{"formula": "hexagonal LaCu2(10-11)/rhombohedral AgScO2(0001) interface", "xc": "r²SCAN+rVV10", "shortest distance across [Å]": 2.32, "interface dipole [eV]": 1.85}